GGA-PBE run on Co7Ni (Im-3m) finished: volume of the conventional unit cell = 177.6 Å³, number of formula units Z = 2
r²SCANh run on chalcopyrite LiGaTe2 (I-42d) finished: volume of the unit cell (16 atoms) = 479.0 Å³
DFT-LDA run on NiSn2 (Fm-3m) finished: cell volume (Z = 4) = 231.5 Å³
r²SCAN+rVV10 run on Mg3Ga2Se6 (R3) finished: volume of the unit cell (hexagonal axes, Z = 3) = 859.6 Å³
r2SCAN meta-GGA run on Ta6CN2 (P312) finished: unit-cell volume = 121.2 Å³, number of atoms in the cell = 9
GGA-PBEsol run on CsBiSeTe (R3m) finished: unit cell volume (hexagonal axes) = 435.7 Å³, number of formula units Z = 3
r2SCAN meta-GGA run on orthorhombic NiGe finished: unit cell volume = 106.3 Å³, number of formula units Z = 4, volume per atom = 13.29 Å³
r2SCAN meta-GGA run on CrMnPt6 (P4/mmm) finished: unit-cell volume (8 atoms) = 119.2 Å³, volume per atom = 14.90 Å³